Calculated properties

Mn₁₃ZnSi₂₁P (C2)
functional: DFT (r2SCAN)
theoretical energy gap: 0.8 eV